HSE06 + spin-orbit coupling predicts that IrAl₃ (P6₃/mmc) has a S (undoped, τ ∝ 1/DOS, 300 K) of 3 μV K⁻¹, a S (undoped, τ ∝ 1/DOS, 600 K) of 9 μV K⁻¹ and a S (undoped, τ ∝ 1/DOS, 900 K) of 23 μV K⁻¹.

r²SCAN + spin-orbit coupling predicts that n-type carriers in Ag₂HgSiTe₄ (I-42m) (remark: The undoped crystal's own electrons and holes change the coefficient by 10 μV/K or more up to 10¹⁹ per cm³ at 600 K and up to 10¹⁹ at 900 K, and the second set's often at heavier doping and lower temperature too. Those values hang on the gap, and on giving electrons and holes the same relaxation time. r2SCAN usually makes a gap too narrow. HSE06 gives these bands a gap of 0.48 eV) has a Seebeck coefficient (1e+18 cm⁻³ doping, 900 K) of -127 μV K⁻¹, a Seebeck coefficient (1e+19 cm⁻³ doping, 900 K) of -168 μV K⁻¹ and a Seebeck coefficient (1e+20 cm⁻³ doping, 900 K) of -144 μV K⁻¹.